{"compound": "Zn₂SiO₄", "space_group": "I4̄2m", "system": "+1% uniaxial strain along [001], other dimensions held", "method": "HSE06", "calculated bandgap [eV]": 4.55, "measured": "unstrained Zn2SiO4 (willemite, R-3): band gap 5.4 eV"}
{"compound": "Ca₇BeZr₁₂O₃₂", "space_group": "Cm", "method": "r2SCAN", "incompressibility [GPa]": 107}
{"compound": "Na₃PbCe₂S₆", "space_group": "C2/m", "method": "r2SCAN", "calculated energy gap E_g in the insulating spin channel [eV]": 1.80}
{"compound": "PbTe₃", "space_group": "P4/nmm", "system": "(1 0 0)-oriented surface, PbTe₃ termination above PbTe₃", "method": "r2SCAN+rVV10", "out-of-plane displacement of outer lead atoms (positive away from the slab centre) [angstrom]": 0.03}
{"compound": "Hf₂BCl₂", "space_group": "R3̄m", "method": "r2SCAN+rVV10", "interband contribution to ε_2 at 3 eV": 2.3, "interband contribution to ε_2 at 5 eV": 4.4}
{"compound": "Y₄MgAgZn₂", "space_group": "R3̄m", "method": "r2SCAN", "spectral position of the reflectivity minimum [nm]": 400, "reflectivity at the dip wavelength [%]": 45}
{"compound": "CuPt₂S₄", "space_group": "P2/m", "method": "r2SCAN + SOC", "remark": "The undoped crystal's own electrons and holes change the coefficient by 10 μV/K or more up to 10¹⁹ per cm³ at 600 K and up to 10²⁰ at 900 K, and the second set's often at heavier doping and lower temperature too. Those values, of which some even have their sign reversed, hang on the gap, and on giving electrons and holes the same relaxation time. r2SCAN usually makes a gap too narrow. HSE06 gives these bands a gap of 0.98 eV", "intrinsic σ/τ along the most conductive axis at 300 K [×10¹⁸ per Ω m s]": 0.0033, "intrinsic σ/τ along the most conductive axis at 600 K [×10¹⁸ per Ω m s]": 0.30, "intrinsic σ/τ along the most conductive axis at 900 K [×10¹⁸ per Ω m s]": 2.0, "undoped σ/τ along the second-best conducting axis at 300 K [×10¹⁸ per Ω m s]": 0.0022, "undoped σ/τ along the second-best conducting axis at 600 K [×10¹⁸ per Ω m s]": 0.19, "undoped σ/τ along the second-best conducting axis at 900 K [×10¹⁸ per Ω m s]": 1.2}
{"compound": "Ce₃TiSb₅", "space_group": "P6₃/mcm", "method": "r2SCAN+rVV10", "formation energy per atom [eV atom⁻¹]": -1.09}
{"compound": "Sr2Ir3CuGe4", "space_group": "P-4m2", "system": "193Ir Mössbauer spectrum", "method": "r2SCAN", "average isomer shift relative to Ir metal [mm/s]": 0.59}
{"compound": "Cu₂PdTe₆", "space_group": "P3̄1m", "method": "r2SCAN+rVV10", "PDOS(E_F) of copper 3d orbitals per eV per atom of Cu": 0.21, "PDOS(E_F) of palladium 4d orbitals per eV per atom of Pd": 0.23, "PDOS(E_F) of tellurium 5s orbitals per eV per atom of Te": 0.022, "PDOS(E_F) of tellurium 5p orbitals per eV per atom of Te": 0.56}
{"compound": "Sn₃SbTe₂", "space_group": "I4mm", "system": "121Sb Mössbauer spectrum", "method": "r2SCAN+rVV10", "Sb Mössbauer isomer shift with respect to InSb [mm/s]": -1.15, "nuclear quadrupole coupling constant of antimony [mm/s]": 4.73, "EFG V_zz (Sb) [×10²¹ V/m²]": -10.8, "η_Q(Sb)": 0.00}
{"compound": "Y₅Co₂In₄", "space_group": "Pbam", "method": "r2SCAN", "volume [A^3/atom]": 23.6}